Cd2FeClBr5 (P3m1) was studied in hybrid DFT (HSE06) (remark: another spin order may be lower), where its magnetic moment per formula unit equals 4.00 μB.
CuCrSnSe<sub>4</sub> (Imma, orthorhombic) was studied in DFT (r2SCAN), where its magnetic moment per formula unit equals 0.00 μB.